Computed values

* cubic gallium(III) arsenide: DFT-LDA volume of the unit cell (8 atoms) 177.7 Å³, volume per atom 22.21 Å³
* tetragonal Al₂InN₃ in #119: PBEsol+D3(BJ) unit cell volume (12 atoms) 142.5 Å³, volume per atom 11.87 Å³
* orthorhombic Ta₃C₂ in #63: DFT (PBEsol) conventional cell volume 245.2 Å³, number of formula units Z 4
* cubic PtNi₃N in #221: r2SCAN meta-GGA unit cell volume 53.90 Å³, number of formula units Z 1
* tetragonal diplatinum silicide: r2SCAN meta-GGA cell volume 92.64 Å³, number of formula units Z 2
* La2OsIrSi4 in Amm2: OFR2 unit cell volume (16 atoms) 301.2 Å³, volume per atom 18.82 Å³
* orthorhombic Ni₄Co₂PdPt₅ in #44: PET-OMat-S (machine-learned potential) unit cell volume 319.9 Å³, number of formula units Z 2
* ZrP2 in Pnma: PET-MAD-S 1.6 (machine-learned potential) unit cell volume (Z = 4) 201.5 Å³
* orthorhombic Ga₄Au₄Ca₃ in #71: r2SCAN meta-GGA cell volume V 473.7 Å³, number of formula units Z 2
* AcAs in Pm-3m: r²SCAN+rVV10 cell volume V (Z = 1) 57.20 Å³
* hexagonal LiH (lithium hydride) in #194: r2SCAN meta-GGA unit cell volume 65.20 Å³, number of atoms in the cell 8, volume per atom 8.150 Å³
* Ta4Cu3 in P6/mmm: EAM (force field) unit cell volume (7 atoms) 107.5 Å³
* rhombohedral Mn₇Ca₆NaTe₁₄ in #148: r2SCAN meta-GGA unit cell volume (hexagonal axes) 2388 Å³, number of atoms in the cell 84
* trigonal Sn₂Si in #156: rSCAN unit cell volume 178.4 Å³, number of formula units Z 2
* monoclinic Fe₄Si₃Ge₅ in #5: DFT (PBEsol) unit cell volume 372.6 Å³, number of formula units Z 2
* tetragonal MnRb₂F₅ in #123: r²SCAN+U unit cell volume 151.4 Å³, number of atoms in the cell 8, volume per atom 18.92 Å³